We ran r2SCAN+U+rVV10 shifted to the HSE06 gap on RbCrCl3 (space group P-1) and found that its refractive index at 589 nm at 52° to the c axis is 1.72, its refractive index for 589 nm light polarised at an angle of 22° to the b-axis is 1.72 and its principal refractive index at 589 nm (23° from a) is 1.77.
When Cs2HfCl4F2 (space group C2/m) is calculated with r2SCAN+rVV10 shifted to the HSE06 gap, the principal refractive index at 589 nm (8° from a) is 1.63, the nb(589 nm) is 1.70 and the RI at 589 nm (close to the ab-plane normal) is 1.70.
We ran r2SCAN shifted to the HSE06 gap on BeSeO3 (space group Pbca) and found that its RI at 589 nm (along a) is 1.73, its nb(589 nm) is 1.82 and its c-axis refractive index at 589 nm is 1.88.
We ran r2SCAN+rVV10 shifted to the HSE06 gap on K2MgSiSe4 (space group I-42m) and found that its ordinary-ray index of refraction at a wavelength of 589 nm is 2.21 and its c-axis refractive index at 589 nm is 2.33.
We ran r2SCAN+rVV10 shifted to the HSE06 gap on K5OI2Br (space group Immm) and found that its RI at 589 nm (along a) is 1.69, its nb(589 nm) is 1.71 and its c-axis refractive index at 589 nm is 1.71.